GGA-PBE gives CoPS (Pca21) a net spin moment of 0.00 Bohr magnetons per atom.